Computed values

DFT (r2SCAN) run on cesium lead carbonate fluoride (P-6m2) finished: in-plane (ab) hole effective mass = 1.1 m_e, hole effective mass along [001] = 0.57 m_e
DFT (r2SCAN) run on IrO6Ra2Zn (Fm-3m) finished: m*_DOS (electrons) = 1.7 m_e, conduction band effective density of states Nc at 300 K = 5.3e+19 cm⁻³, energy distance to the next-lowest conduction band with the same spin orientation = 0.27 eV, hole effective mass = 3.1 m_e, DOS effective mass m*_DOS (holes) = 7.7 m_e, effective density of states in the valence band at 300 K = 5.4e+20 cm⁻³
B3LYP run on holmium manganite (P6_3cm) finished: G (polycrystalline average) = 81.6 GPa, aggregate Young's modulus = 210 GPa, orientation-averaged Poisson's ratio = 0.288, elastic constant C11 = 233 GPa, elastic constant C12 = 106 GPa, elastic constant C13 = 126 GPa
r2SCAN with the coupling to phonons run on CaCo2Si2 (I4/mmm) finished: electronic heat capacity coefficient calculated with r2SCAN, after any correction for spin-orbit interaction = 4.32 mJ/(mol K²)